## Sr3CdPtO6 (No. 167)
PBEsol results
unit cell volume (hexagonal axes, Z = 6): 922.6 Å³

## BaSrTiSnO6 (No. 25)
rigid-ion Morse (force field) results
remark: doubtful
unit-cell volume: 130.8 Å³
number of formula units Z: 1

## MgSiPAs (No. 24)
PET-MAD-S 1.6 (machine-learned potential) results
volume of the conventional unit cell: 354.5 Å³
number of formula units Z: 4
volume per atom: 22.16 Å³

## Au2P2Se3S (No. 8)
r2SCAN+D3(BJ) results
unit cell volume: 380.4 Å³
number of formula units Z: 2
volume per atom: 23.78 Å³

## Hg4BeSeTe4 (R3m)
PBEsol results
unit-cell volume (hexagonal axes, 30 atoms): 924.3 Å³
volume per atom: 30.81 Å³

## InGa5As6 (No. 157)
AM05 results
unit cell volume: 283.3 Å³
number of atoms in the cell: 12
volume per atom: 23.61 Å³

## CaAu2Si2 (I4/mmm)
r²SCAN results
volume of the unit cell (10 atoms): 188.5 Å³

## UPdIn (No. 189)
r²SCAN results
cell volume (9 atoms): 202.4 Å³

## PdTe2 (palladium ditelluride) (No. 164)
LDA results
volume of the unit cell (Z = 1): 70.46 Å³

## VNiC (No. 189)
r2SCAN+rVV10 results
conventional cell volume (9 atoms): 80.30 Å³

## CaLaGaSi (No. 38)
PBEsol results
unit cell volume: 200.4 Å³
number of atoms in the cell: 8

## Li2InBiTe4 (P2/m)
AM05 results
unit-cell volume (Z = 1): 221.6 Å³

## Nb5In3 (Cmmm)
HSE06 results
conventional cell volume: 303.1 Å³
number of atoms in the cell: 16

## Nb2B3 (No. 63)
r2SCAN+rVV10 results
volume of the conventional unit cell (20 atoms): 200.8 Å³

## RuPtNi2Si4 (Pm)
PBE results
volume of the conventional unit cell (8 atoms): 107.5 Å³

## Bi2Ge2S5 (No. 164)
r2SCAN+D4 results
unit cell volume: 212.8 Å³
number of atoms in the cell: 9

## KCuS (No. 187)
PET-OMat-S (machine-learned potential) results
unit cell volume: 66.05 Å³
number of formula units Z: 1

## CsVCl6 (No. 216)
PBEsol results
volume of the conventional unit cell: 1013 Å³
number of atoms in the cell: 32

## Gd8Rh5C12 (No. 12)
r²SCAN results
unit cell volume: 754.0 Å³
number of atoms in the cell: 50

## SnCd3S2Se2 (R3m)
HSE06 results
unit-cell volume (hexagonal axes, 24 atoms): 543.7 Å³
volume per atom: 22.65 Å³

## VIrO4 (No. 65)
CHGNet 0.3.0 (machine-learned potential) results
volume of the conventional unit cell (Z = 2): 128.0 Å³

## zinc-blende cadmium(II) telluride (No. 216)
PBEsol+D3(BJ) results
cell volume V (8 atoms): 265.9 Å³

## zinc-blende indium monoantimonide (No. 216)
LDA results
unit cell volume: 268.0 Å³
number of atoms in the cell: 8
volume per atom: 33.50 Å³

## ordered In0.2Ga0.8As (No. 44)
r²SCAN results
unit cell volume: 476.3 Å³
number of atoms in the cell: 20